At the r2SCAN, an upper bound level, triclinic F6Na3Y (space group P-1, #2) shows a polar well depth of 0.0 meV/atom and an energy barrier for polarization reversal of 0.0 meV/atom.
According to r2SCAN+D4, orthorhombic HO2Sc (space group Cmc2_1, #36) has a polar well depth of 44.8 meV/atom and an energy barrier for polarization reversal of 44.8 meV/atom.
According to r²SCAN, AgZnScSe3 (space group R3m) has a polar well depth of 0.8 meV/atom and an energy barrier for polarization reversal of 12.3 meV/atom.
At the r2SCAN+rVV10 level, K2ZrTe3 (space group Cmc21) shows a polar well depth of 3.8 meV/atom and an energy barrier for polarization reversal of 3.8 meV/atom.
At the r2SCAN, an upper bound level, orthorhombic CdF3K (space group Pnma, #62) shows a polar well depth of 0.0 meV/atom and an energy barrier for polarization reversal of 0.0 meV/atom.
At the r2SCAN+rVV10, an upper bound level, orthorhombic BrCaCl (space group Pbca, #61) shows a polar well depth of 0.0 meV/atom and an energy barrier for polarization reversal of 0.0 meV/atom.